First-principles data

Q: What does HSEsol give for trigonal KLiGeF6 (P312, No. 149)?
A: The magnetic moment per formula unit is 0.00 μB.

Task: estimate the DFT (PBE) result for pyrite-type IrTe2.
Answer: magnetic moment per formula unit 0.00 μB

Task: estimate the DD-RSH-CAM result for cubic Rb3CrF6 (Fm-3m, No. 225).
Answer: magnetic moment per formula unit 3.0 μB

Task: estimate the r2SCAN meta-GGA result for orthorhombic LaCrO3.
Answer: magnetic moment per formula unit 0.00 μB

Q: What does r2SCAN meta-GGA give for monoclinic Ba8Ni2Cu (C2/m, No. 12)?
A: The magnetic moment per formula unit is 0.6 μB.

Task: estimate the r2SCAN meta-GGA result for orthorhombic WRe5Ga6Si6 (Cmm2, No. 35).
Answer: magnetic moment per formula unit 0.00 μB

Q: What does r²SCANh give for tetragonal Ge2Si (P42/ncm, No. 138)?
A: The magnetic moment per formula unit is 0.00 μB.

Task: estimate the r2SCAN meta-GGA result for monoclinic TcO2.
Answer: magnetic moment per formula unit 0.00 μB

Q: What does r2SCAN meta-GGA give for CaCu2Ga3 (P6/mmm)?
A: The magnetic moment per formula unit is 0.00 μB.

Q: What does r2SCAN meta-GGA give for Sc4Se4S (I4/m)?
A: The magnetic moment per formula unit is 0.00 μB.

Task: estimate the r²SCAN+rVV10 result for orthorhombic CuZn(OH)2F2 (Fdd2, No. 43).
Answer: magnetic moment per formula unit 0.00 μB

Q: What does r²SCAN+rVV10 give for orthorhombic NaFePO4 (Pnma, No. 62)?
A: The magnetic moment per formula unit is 0.00 μB.